Simulation summary

With r2SCAN+U+rVV10 and HSE06, we obtain for monoclinic CrCl<sub>3</sub> a strongest infrared line of 315 cm-1, a strongest infrared line's intensity of 277 km/mol, a total infrared intensity of 664 km/mol and a highest polar longitudinal frequency of 395 cm-1.
With r2SCAN+rVV10 and r2SCAN, we obtain for Al2 Mg1 S2 Se2 [#166] a strongest infrared line of 299 cm-1, a strongest infrared line's intensity of 1541 km/mol, a total infrared intensity of 2741 km/mol and a highest polar longitudinal frequency of 581 cm-1.
With r2SCAN and HSE06, we obtain for Ruddlesden-Popper SrGd<sub>2</sub>Al<sub>2</sub>O<sub>7</sub> a strongest infrared line of 459 cm-1, a strongest infrared line's intensity of 2931 km/mol, a total infrared intensity of 9724 km/mol and a highest polar longitudinal frequency of 786 cm-1.
With r²SCAN, we obtain for Na1 Nb1 Se2 [#194] a strongest infrared line of 210 cm-1, a strongest infrared line's intensity of 165 km/mol, a total infrared intensity of 253 km/mol and a highest polar longitudinal frequency of 310 cm-1.
With r2SCAN+rVV10 and r2SCAN, we obtain for La1 P1 S1 Sr1 [#160] a strongest infrared line of 169 cm-1, a strongest infrared line's intensity of 1100 km/mol, a total infrared intensity of 2502 km/mol and a highest polar longitudinal frequency of 302 cm-1.
Calculations on Ge4 Mn1 O12 Y2 [#67] with r2SCAN+U and HSE06 yield a strongest infrared line of 769 cm-1, a strongest infrared line's intensity of 2363 km/mol, a total infrared intensity of 13066 km/mol and a highest polar longitudinal frequency of 881 cm-1.
With r2SCAN+U and HSE06, we obtain for Al1 Mo1 O6 V1 [#102] a strongest infrared line of 220 cm-1, a strongest infrared line's intensity of 4745 km/mol, a total infrared intensity of 17462 km/mol and a highest polar longitudinal frequency of 864 cm-1.
Calculations on LuMoO4 [C2/c] with PBEsol+U yield a strongest infrared line of 653 cm-1, a strongest infrared line's intensity of 1476 km/mol, a total infrared intensity of 6787 km/mol and a highest polar longitudinal frequency of 818 cm-1.
With r2SCAN+rVV10 and r2SCAN, we obtain for Ho1 Se2 Tl1 [#166] a strongest infrared line of 127 cm-1, a strongest infrared line's intensity of 644 km/mol, a total infrared intensity of 985 km/mol and a highest polar longitudinal frequency of 200 cm-1.
With r2SCAN+rVV10 and r2SCAN, we obtain for Hg1 K4 P2 [#166] a strongest infrared line of 330 cm-1, a strongest infrared line's intensity of 675 km/mol, a total infrared intensity of 1332 km/mol and a highest polar longitudinal frequency of 365 cm-1.
With r2SCAN+rVV10 and HSE06, we obtain for MnSbSe2I [C2/m] a strongest infrared line of 112 cm-1, a strongest infrared line's intensity of 478 km/mol, a total infrared intensity of 1585 km/mol and a highest polar longitudinal frequency of 231 cm-1.
With r2SCAN and HSE06, we obtain for Cu1 K2 N6 O12 Pb1 [#69] a strongest infrared line of 1343 cm-1, a strongest infrared line's intensity of 1499 km/mol, a total infrared intensity of 7692 km/mol and a highest polar longitudinal frequency of 1396 cm-1.